With r²SCAN, we obtain for RbCm2F8 (C2/m) an E_f of -3.75 eV/atom.